DFT results

r2SCAN+U predicts that Cs3Co2O5 (space group P1, #1) has a volume of the conventional unit cell (10 atoms) of 199.4 Å³. r2SCAN+rVV10 gives LiHgBS3 (space group Cc, #9) a volume of the unit cell (24 atoms) of 488.2 Å³. DFT (LDA) predicts that Li4Ba3SrP4 (space group C2/m, #12) has a unit-cell volume of 560.8 Å³, a number of atoms in the cell of 24 and a volume per atom of 23.37 Å³. DFT (r2SCAN) predicts that BiZr2O2 (space group I4/mmm, #139) has a unit cell volume of 162.9 Å³, a number of formula units Z of 2 and a volume per atom of 16.29 Å³. MACE-MPA-0 (machine-learned potential) predicts that RuNi3GeSi3 (space group R3) has a unit cell volume (hexagonal axes) of 290.5 Å³ and a number of atoms in the cell of 24. DFT-PBEsol predicts that Cs2NaCoC6N6 (space group Fm-3m, #225) has a volume of the unit cell of 1276 Å³ and a number of atoms in the cell of 64. r2SCAN+rVV10 gives Al2GeSiTe6 (space group Cm, #8) a cell volume V of 591.6 Å³ and a number of formula units Z of 2. GFN1-xTB (tight binding) gives chalcopyrite GaAlP2 a unit cell volume of 350.5 Å³ and a number of formula units Z of 4. DFT-PBEsol gives ZrPtSi (space group Pnma, #62) a volume of the unit cell (12 atoms) of 192.8 Å³. r2SCAN+rVV10 gives HfAs (space group P63/mmc, #194) a unit cell volume (4 atoms) of 79.96 Å³. DFT-PBE predicts that HfMo2N3 (space group P63/mmc, #194) has a unit cell volume of 128.0 Å³ and a number of atoms in the cell of 12. MACE-MPA-0 (machine-learned potential) gives YBiIn2O6 (space group P-3m1, #164) a unit-cell volume (10 atoms) of 151.4 Å³. PET-OMat-S (machine-learned potential) gives TiIrMgAl (space group F-43m, #216) a volume of the unit cell (16 atoms) of 244.4 Å³. DFT (r2SCAN) gives ZnIn2SeS3 (space group P2/m, #10) a cell volume (14 atoms) of 341.7 Å³. SevenNet-0 (machine-learned potential) predicts that RhCu (space group P3m1, #156) has a unit cell volume of 53.65 Å³ and a number of atoms in the cell of 4. DFT-PBE gives Li4Cd2SnGeS8 (space group Pm, #6) a conventional cell volume (16 atoms) of 366.1 Å³. DFT (r2SCAN) predicts that Sr6Fe(CN2)2N3 (space group P21212) has a unit cell volume of 561.9 Å³ and a number of atoms in the cell of 32. PET-MAD-S 1.6 (machine-learned potential) predicts that γ-stannous fluoride (space group P41212, #92) has a unit cell volume of 216.3 Å³ and a number of formula units Z of 4. DFT-PBEsol gives HfTiSi (space group Ima2) a conventional cell volume of 200.6 Å³ and a number of atoms in the cell of 12. DFT-PBE predicts that NdMg3 (space group R-3m, #166) has a unit-cell volume (hexagonal axes) of 1277 Å³ and a number of formula units Z of 12. DFT (r2SCAN) predicts that strontium peroxide (space group Immm, #71) has a unit cell volume of 91.77 Å³ and a number of atoms in the cell of 6. DFT (LDA) gives ordered ZrW0.5Mo0.5 (space group P4mm, #99) a volume of the conventional unit cell (4 atoms) of 71.45 Å³. DFT-PBEsol gives Rb2NaLiTe2 (space group P-4m2) a unit cell volume (6 atoms) of 204.2 Å³. DFT (r2SCAN) predicts that In3NP2 (space group P3m1, #156) has a volume of the unit cell (Z = 1) of 133.1 Å³. DFT (r2SCAN) predicts that CsIrS2 (space group P63/mmc, #194) has a volume of the unit cell (8 atoms) of 178.8 Å³. DFT-PBEsol gives Zr2PtNiSi4 (space group Cmc21, #36) a cell volume (32 atoms) of 494.8 Å³. DFT-PBEsol gives ZnCd2Hg3Te6 (space group P1, #1) a cell volume of 396.8 Å³ and a number of atoms in the cell of 12. r2SCAN+rVV10 gives La2Cu4O7 (space group C2/m, #12) a cell volume of 358.0 Å³ and a number of atoms in the cell of 26. DFT (r2SCAN) gives MgCuAg2 (space group Fm-3m) a conventional cell volume of 254.2 Å³ and a number of atoms in the cell of 16. HISS gives Pd5PtAg2 (space group P2/m) a unit-cell volume (Z = 1) of 123.7 Å³. DFT (r2SCAN) predicts that ScZrRuIr (space group F-43m, #216) has a cell volume V (16 atoms) of 271.6 Å³. DFT (r2SCAN) predicts that KTmSiS4 (space group P21, #4) has a volume of the unit cell (Z = 2) of 340.9 Å³.